| compound | symmetry | system | functional | remark | result |
|---|---|---|---|---|---|
| kesterite Cu2ZnSnSe4 | I-4 | Zn vacancy, in the growth that favours it most | r2SCAN with HSE06 band edges | further charges may be stable | defect formation energy at the valence band maximum (q = 0) 1.73 eV; defect formation energy at the valence band maximum (q = -1) 1.76 eV; defect formation energy at the valence band maximum (q = -2) 1.87 eV |
| ordered CuIn₀.₅Al₀.₅Te₂ | I4̄ | hole carriers | r2SCAN + spin-orbit coupling | The undoped crystal's own electrons and holes change the coefficient by 10 μV/K or more up to 10¹⁸ per cm³ at 900 K, and the second set's often at heavier doping and lower temperature too. Those values hang on the gap, and on giving electrons and holes the same relaxation time. r2SCAN usually makes a gap too narrow. HSE06 gives these bands a gap of 1.34 eV | Seebeck coefficient (1e+18 cm⁻³ doping, 600 K) 564 uV/K; Seebeck coefficient (1e+19 cm⁻³ doping, 600 K) 368 uV/K; Seebeck coefficient (1e+20 cm⁻³ doping, 600 K) 187 uV/K; Seebeck coefficient (1e+21 cm⁻³ doping, 600 K) 75 uV/K |
| Li2CaPH | Cmcm | - | LDA | doubtful: it includes the strain energy of another functional's geometry | formation energy -0.81 eV atom⁻¹ |
| MnAl₂ intermetallic | Cmcm | (131) surface, top layer MnAl₂, then MnAl₂ | r2SCAN | - | work function φ 4.37 eV |
| ordered Cd₀.₅Hg₀.₅Se₀.₅Te₀.₅ | R3m | under biaxial strain of +2% in the (0001) plane | PBEsol | - | lowest optical phonon frequency at Γ (imaginary shown as negative) 20.53 cm^-1 |
| BaNb₂O₁₁P₂ | R3̄m | - | r2SCAN | - | EFG Vzz (Ba) -2.06 ×10²¹ V/m²; asymmetry parameter η of the Ba EFG tensor 0.00; Ba quadrupolar coupling constant CQ (absolute value) 11.8 MHz; highest nuclear quadrupole resonance frequency of barium 5.88 MHz; EFG Vzz (Nb) -2.84 ×10²¹ V/m²; asymmetry parameter η of the Nb EFG tensor 0.00 |
| AgAl₃ intermetallic | P2/c | - | r2SCAN | - | L* value 91; color coordinate a* -1; yellowness (b*) 1; chroma (C*ab) 2 |
| AsNaNb₂O₈ | P2₁/c | - | r2SCAN | - | calculated minimum direct band gap 3.40 eV |